Simulation summary

We ran r2SCAN meta-GGA on tetragonal K3O4V (I-42m) and found that its volume of the conventional unit cell is 321.1 Å³ and its number of formula units Z is 2.

We ran r2SCAN+rVV10 on NaSbSe2 (Cc) and found that its unit cell volume (Z = 4) is 434.7 Å³.

When SrS2 (I4/mcm) is calculated with r2SCAN+rVV10, the unit cell volume is 283.8 Å³ and the number of formula units Z is 4.

We ran r2SCAN meta-GGA on orthorhombic Ir2Mo (Pnma) and found that its conventional cell volume (12 atoms) is 174.4 Å³.

We ran r2SCAN meta-GGA on Co3Al2Si (P-3m1) and found that its unit cell volume is 65.82 Å³ and its number of atoms in the cell is 6.

We ran r2SCAN meta-GGA on cubic CLuZr3 (Pm-3m) and found that its unit cell volume (5 atoms) is 102.6 Å³ and its volume per atom is 20.51 Å³.

When monoclinic AgCu2Li10Zn (C2) is calculated with r2SCAN meta-GGA, the cell volume V (Z = 2) is 433.2 Å³ and the volume per atom is 15.47 Å³.

We ran LAK on rock-salt PSc and found that its unit cell volume (8 atoms) is 154.2 Å³.

We ran r2SCAN meta-GGA on orthorhombic Ca2CdCuO4 (Cmmm) and found that its unit-cell volume (Z = 2) is 207.9 Å³.

We ran DFT (PBE) on YAl2 (Fd-3m) and found that its volume of the unit cell (Z = 8) is 488.9 Å³.

We ran DFT (PBE) on cubic Laves phase NdPt2 and found that its conventional cell volume (Z = 8) is 475.4 Å³.

When MgMn(CO3)2 (R-3) is calculated with r2SCAN+U, the volume of the conventional unit cell (hexagonal axes) is 293.7 Å³ and the number of atoms in the cell is 30.